formula	space group	system	method	remark	result	experiment
cubic HoRh(111) contact to rhombohedral B$_{6}$O(0001)	-	-	r²SCAN+rVV10 with HSE06 band edges	this method failed a lab check: a barrier's change between two metals on one substrate; 4f levels left out	φ$_{Bn}$ 0.32 eV; φ$_{Bp}$ 2.49 eV	-
La$_{6}$InGe$_{2}$	No. 189	-	PBEsol	-	bulk modulus K 52 GPa	-
BaSnO$_{2}$	No. 14	conduction-band electrons	r²SCAN+SOC	-	absolute Seebeck coefficient S(T = 300 K) at doping level N = 1e+18 cm⁻³ -466 uV/K; absolute Seebeck coefficient S(T = 300 K) at doping level N = 1e+19 cm⁻³ -272 uV/K; absolute Seebeck coefficient S(T = 300 K) at doping level N = 1e+20 cm⁻³ -112 uV/K; absolute Seebeck coefficient S(T = 300 K) at doping level N = 1e+21 cm⁻³ -31 uV/K	-
cubic VH$_{2}$(111)/cubic HfO$_{2}$(111) interface	-	-	r²SCAN+rVV10	this method failed a lab check: work of separation	ideal work of separation 0.89 J/m^2	-
Mo2C	P-31m	(0001) surface, ending in half a plane of C over 3 Mo	r²SCAN	-	vacuum work function 5.1 eV	Mo2C (phase not stated): work function 4.74 eV
FeAlTiO5	Cmc21	at 300 K	r²SCAN+U	-	intragranular κ$_{lat}$ along the a axis (grain size 100 nm) 6.0 W m⁻¹ K⁻¹; grain-interior phonon thermal conductivity parallel to b at 100 nm grain size 5.2 W m⁻¹ K⁻¹; intragrain lattice thermal conductivity along c for a grain size of 100 nm 6.0 W m⁻¹ K⁻¹	-
HgGa$_{4}$P$_{4}$Se	No. 160	-	HSE06	-	calculated min. direct gap 1.64 eV; calculated E$_{g}$^SOC 1.52 eV; calculated direct band gap with SOC 1.52 eV	-
cubic BaS(100)/tetragonal Ba$_{2}$ZrO$_{4}$(001) interface	-	-	r²SCAN+rVV10	-	ideal work of separation 0.48 J/m^2; d$_{min}$ (film–substrate) 2.77 Å; dipole-induced potential shift at the interface 0.93 eV	-
ordered In$_{0.5}$Al$_{0.5}$Sb	No. 122	-	r²SCAN	-	Frohlich mass (hole) 0.36 m_e; Fröhlich-model mass m* of conduction electrons 0.067 m_e	-
TiV$_{4}$Mo$_{3}$	No. 123	-	r²SCAN	-	total magnetic moment per atom 0.3 μB/atom	-
Rb$_{2}$Li$_{14}$Pb$_{3}$O$_{14}$	No. 71	Li-site vacancy, Wyck. 16o, x/a = 0.23, y/b = 0.34, z/c = 0.13	r²SCAN with HSE06 band edges	further charges may be stable	unpaired-spin count for q = 0 1; unpaired-spin count for q = -1 0.00	-
monoclinic Bi$_{2}$O$_{3}$(010)/hexagonal MoTe$_{2}$(0001)	-	-	r²SCAN+rVV10 with HSE06 band edges	-	VBO (Bi$_{2}$O$_{3}$ − MoTe$_{2}$) -0.665 eV; CBO (Bi$_{2}$O$_{3}$ − MoTe$_{2}$) 1.19 eV	-
Ca$_{8}$As$_{2}$S$_{5}$	No. 14	-	r²SCAN	-	density 2.80 g/cm3; energy above the lowest-energy combination of other phases 29 meV/atom; cohesive energy 4.55 eV per atom	-
Fr$_{4}$ZnP$_{2}$	No. 166	-	HSE06	-	calculated energy gap 0.9 eV	-
NbRhPd$_{2}$	No. 139	-	r²SCAN	-	product of resistivity and electron mean free path along the least favourable axis 21.5 ×10⁻¹⁶ Ω m²	-
carbon nitride	No. 176	-	the RPA on formation and cohesion (on r²SCAN's orbitals)	-	cohesive energy in the random-phase approximation 5.18 eV per atom; formation energy E$_{f}$ at the RPA level 0.59 eV per atom	-